DFT results

Calculations on FeRuSc2 (space group P4/mmm) with DFT-PBEsol yield a volume of 15.5 Å³/atom.

With DFT-r2SCAN, we obtain for AgCaGa3 (space group I4mm) a volume of 19.9 Å³/atom.

Calculations on NaO7V3 (space group Pmmn) with r²SCAN+U yield a volume of 12.5 Å³/atom.

Calculations on SrPbDyTaO6 (space group P21/c) with DFT-r2SCAN yield a volume of 14.4 Å³/atom.

With r²SCAN+D3(BJ), we obtain for CF3I (space group Cmce) (pressurized to 0.5 GPa) a volume of 19.3 Å³/atom.

With r²SCAN+U, we obtain for CrLi4O6Ta (space group C2) a volume of 9.1 Å³/atom.

Calculations on CrF6Rb (space group R-3) ((0001) biaxial strain, ε = -2.4%) with LDA+U yield a volume of 12.8 Å³/atom.

With BEEF-vdW, we obtain for BiCdPSi (space group I2_12_12_1) a volume of 27.9 Å³/atom.